rev-vdW-DF2 predicts that SiNH6F (R3m) has a cell volume V (hexagonal axes) of 276.5 Å³ and a number of formula units Z of 3.

r²SCAN predicts that Cs2BaCd2S4 (C2/m) has a unit cell volume (Z = 2) of 585.6 Å³.

r²SCAN gives RbThF5 (Cmcm) a cell volume of 468.7 Å³, a number of formula units Z of 4 and a volume per atom of 16.74 Å³.

MEAM (force field) predicts that bct Si (I4/mmm) has a cell volume (8 atoms) of 166.8 Å³.

HSE06+D3 gives wulfenite (PbMoO4) (remark: D3 may have made this false) a unit cell volume (24 atoms) of 350.6 Å³.

r²SCAN gives beta-cristobalite SiO2 (I-42d) a unit cell volume (Z = 4) of 180.4 Å³.

r²SCAN+rVV10 predicts that EuCuBi (P63/mmc) has a cell volume V of 153.4 Å³, a number of formula units Z of 2 and a volume per atom of 25.56 Å³.

MACE-MPA-0 (machine-learned potential) predicts that HfTi3Mo2Pt2 (I4mm) has a cell volume of 262.5 Å³, a number of formula units Z of 2 and a volume per atom of 16.40 Å³.

MACE-MPA-0 (machine-learned potential) predicts that In2WBr6 (Fm-3m) has a unit-cell volume of 1159 Å³, a number of formula units Z of 4 and a volume per atom of 32.21 Å³.

r²SCAN+rVV10 gives CsCoS2 (C2/m) a cell volume of 436.6 Å³ and a number of atoms in the cell of 16.

GGA-PBEsol gives LaBiTi2O6 (P4/mmm) a volume of the unit cell of 121.0 Å³ and a number of atoms in the cell of 10.

PBE+U predicts that K2CoNiO3 (C2/c) has a unit-cell volume of 850.1 Å³ and a number of atoms in the cell of 56.